Computed values

Task: estimate the PET-OMAD-S (machine-learned potential) result for orthorhombic Ca2Pd2In (#71).
Answer: unit cell volume (Z = 2) 223.4 Å³

Task: estimate the PET-OMAD-S (machine-learned potential) result for trigonal BaMgPd2Zn2 (#164).
Answer: unit cell volume (6 atoms) 125.2 Å³

Q: What does HSE03+SOC give for trigonal AgGeBi (#156)?
A: The cell volume V is 72.76 Å³, the number of formula units Z is 1 and the volume per atom is 24.25 Å³.

Task: estimate the DFT (LDA) result for 2H-zinc sulphide.
Answer: unit cell volume 75.87 Å³ and number of formula units Z 2

Task: estimate the r2SCAN+D4 result for monoclinic Y2Te3 (yttrium sesquitelluride) (#12).
Answer: unit-cell volume 1746 Å³, number of atoms in the cell 50 and volume per atom 34.92 Å³

Q: What does DFT (r2SCAN) give for hexagonal Na3NbO4 (sodium orthoniobate) (#186)?
A: The conventional cell volume (16 atoms) is 251.2 Å³ and the volume per atom is 15.70 Å³.

Q: What does DFT (PBE) give for monoclinic Al2Ta3C5 (#12)?
A: The conventional cell volume is 214.3 Å³ and the number of atoms in the cell is 20.

Q: What does DFT (r2SCAN) give for tetragonal Nb4CoP (#124)?
A: The unit cell volume (Z = 2) is 187.3 Å³ and the volume per atom is 15.61 Å³.

Task: estimate the DFT (LDA) result for orthorhombic SiSn (#44).
Answer: unit cell volume 308.8 Å³ and number of atoms in the cell 12

Q: What does DFT (PBE) give for orthorhombic Mn4Fe2As3 (#38)?
A: The unit cell volume is 235.3 Å³, the number of formula units Z is 2 and the volume per atom is 13.07 Å³.

Q: What does hybrid DFT (HSE06) give for hexagonal BaCo3Pb2 (#191) (remark: doubtful: the cell isn't fully relaxed)?
A: The unit-cell volume is 142.0 Å³ and the number of formula units Z is 1.

Task: estimate the hybrid DFT (HSE06) result for cubic Ca6AlPbO2 (#225).
Answer: unit-cell volume 907.7 Å³ and number of formula units Z 4

Q: What does DFT (r2SCAN) give for tetragonal YPt2Al2 (#139)?
A: The unit cell volume (Z = 2) is 184.7 Å³ and the volume per atom is 18.47 Å³.

Q: What does DFT (PBEsol) give for B1 scandium mononitride?
A: The unit cell volume (8 atoms) is 89.47 Å³ and the volume per atom is 11.18 Å³.

Q: What does DFT (r2SCAN) give for tetragonal LaAcCoAlO6 (#131)?
A: The volume of the unit cell (20 atoms) is 223.4 Å³.

Q: What does DFT (r2SCAN) give for monoclinic Mg4In2Ga5 (#10)?
A: The volume of the unit cell (Z = 1) is 219.0 Å³.